At the r2SCAN+U level, OsFeTlO6 (P312) shows an interband ε2 (0.5 eV) of 13, an interband ε2 (0.75 eV) of 9.7, an interband ε2 (1 eV) of 5.5, an interband ε2 (1.25 eV) of 3.3, an interband ε2 (1.5 eV) of 5.3 and an interband ε2 (2 eV) of 6.4. According to DFT-PBEsol, ZnPtHf (P2_1/m) has a calculated band gap of 0.00 eV. At the r2SCAN+U level, MoFeO4 (Pnc2) shows a density of 5.56 g/cm³ and an energy above competing phases of 41 meV/atom. Measurements on MoFeO4 (β (MnMoO4 type, monoclinic), C2/m) find a density of 4.368 g/cm³ (X-ray density). At the DFT (r2SCAN) level, Ga2Sr2SiO7 (P2_1) shows a bulk over shear modulus of 2.06, a longitudinal sound speed of 6.04 km/s, a transverse sound speed of 3.28 km/s, a mean sound speed of 3.66 km/s, a Debye temperature of 451 K and a minimum lattice thermal conductivity of 1.2 W/(m K). At the DFT (r2SCAN) level, Pd14InTe (P4/mmm) shows a volume of 15.6 Å³ per atom. At the DFT (r2SCAN) level, CrMg3N3 (P6_3/mmc) shows an energy of formation of -0.78 eV per atom. At the r2SCAN+U shifted to the HSE06 gap level, NH4NaNi3(P2O7)2·2H2O (C2/c) shows a refractive index at long wavelengths of 1.61, an electronic permittivity of 2.58, a refractive index at 589 nm of 1.62, a birefringence at long wavelengths of 0.007, a birefringence at 589 nm of 0.007 and a Abbe number of 70. According to hybrid DFT (HSE06), alpha-MoZnO4 (010) (outermost layer a half layer of O, subsurface ZnO (out of Zn2MoO2), Mo, O, a half layer of O and 2 O, from the bulk band edges) has a surface ionization energy of 8.74 eV. According to hybrid DFT (HSE06), Cr2AcCaO8 (I-4m2) has a sizes of the largest moments within atomic spheres (Cr) of 0.75 μB. At the DFT (r2SCAN) level, Pb2UTeO8 (P21/c) shows a nearest neighbours (U–O) of 1.85 Å, a nearest neighbours (Te–O) of 1.91 Å and a nearest neighbours (Pb–O) of 2.38 Å. According to DFT (LDA), the Al_Mg defect in MgCa5 (P-6m2) (site fraction 1/4) (remark: doubtful: it includes the strain energy of another functional's geometry) has a substitution energy of -0.10 eV. According to r2SCAN+rVV10, YCl2 (R3m) has a nearest neighbours (Y–Cl) of 2.74 Å. At the DFT (r2SCAN) level, LaMgGa2Al2 (P-3m1) shows an interband ε2 (3 eV) of 16 and an interband ε2 (5 eV) of 7.7. According to r2SCAN with spin–orbit coupling, electrons in RbAuBr3 (C2/m) (remark: The undoped crystal's own electrons and holes change the coefficient by 10 μV/K or more up to 10¹⁹ per cm³ at 600 K and up to 10¹⁹ at 900 K, and the second set's often at heavier doping and lower temperature too. Those values hang on the gap, and on giving electrons and holes the same relaxation time. r2SCAN usually makes a gap too narrow. HSE06 gives these bands a gap of 0.76 eV) has a Seebeck coefficient at 900 K (doping 1e+18 per cm³) of -90 μV/K, a Seebeck coefficient at 900 K (doping 1e+19 per cm³) of -183 μV/K, a Seebeck coefficient at 900 K (doping 1e+20 per cm³) of -162 μV/K and a Seebeck coefficient at 900 K (doping 1e+21 per cm³) of -54 μV/K. At the r2SCAN+rVV10 level, USrCs2Se4 (P2/m) shows a hole mass (along b) of 0.70 m_e. At the DFT (r2SCAN) level, Hg5Be2Te7 (R3m) shows a lowest optical phonon at the zone centre (negative if imaginary) of 14.32 cm⁻¹.